* BaLaAgSeS2 in Cmcm, No. 63, hole carriers: r2SCAN + spin-orbit coupling Seebeck coefficient α for a doping density of 1e+18/cm³ at 300 K 503 μV K⁻¹, Seebeck coefficient α for a doping density of 1e+19/cm³ at 300 K 311 μV K⁻¹, Seebeck coefficient α for a doping density of 1e+20/cm³ at 300 K 157 μV K⁻¹, Seebeck coefficient α for a doping density of 1e+21/cm³ at 300 K 61 μV K⁻¹